TiTaNiGa5 [P4/mmm] was studied in AM05+SOC, where its density of states within about 0.2 eV of the Fermi level equals 0.770 states/eV per atom, its largest spin moment on one atom equals 0.293 μB and its largest orbital moment on one atom, in size equals 0.017 μB.